DFT results

With r²SCAN, we obtain for Sc4Au3Sn (space group R-3m) an energy above the convex hull of 50 meV/atom, an E_coh of 4.49 eV per atom, a Fermi-level density of states of 0.48 per eV per atom, an unrenormalized Sommerfeld coefficient γ_0 of 9.12 mJ/(mol K²), a crystal density of 9.05 g/cm3 and a formation energy per atom including spin-orbit coupling of -0.809 eV per atom.
With r²SCAN, we obtain for Sc4Mg3Ga (space group P4/mmm) an energy above the convex hull of 27 meV/atom, an E_coh of 3.21 eV per atom, a Fermi-level density of states of 0.71 per eV per atom, an unrenormalized Sommerfeld coefficient γ_0 of 13.44 mJ/(mol K²) and a crystal density of 3.04 g/cm3.
With r²SCAN, we obtain for CrNi3Ir (space group P21/m) an energy above the convex hull of 107 meV/atom, an E_coh of 4.91 eV per atom, a Fermi-level density of states of 1.11 per eV per atom, an unrenormalized Sommerfeld coefficient γ_0 of 13.10 mJ/(mol K²), a crystal density of 11.85 g/cm3 and a formation energy per atom including spin-orbit coupling of 0.002 eV per atom.
With r²SCAN, we obtain for SnZn2Sr2 (space group C2/m) an energy above the convex hull of 96 meV/atom, an E_coh of 2.39 eV per atom, a Fermi-level density of states of 0.32 per eV per atom, an unrenormalized Sommerfeld coefficient γ_0 of 3.80 mJ/(mol K²), a crystal density of 4.96 g/cm3 and a formation energy per atom including spin-orbit coupling of -0.434 eV per atom.